DFT results

We ran r2SCAN on Ag3SF (R3) and found that its field gradient Vzz (Ag) is 13.4 ×10²¹ V/m², its field gradient's asymmetry (Ag) is 0.44, its field gradient Vzz (S) is 3.53 ×10²¹ V/m², its field gradient's asymmetry (S) is 0.00, its quadrupole coupling size (S) is 5.93 MHz and its highest NQR line (S) is 2.96 MHz.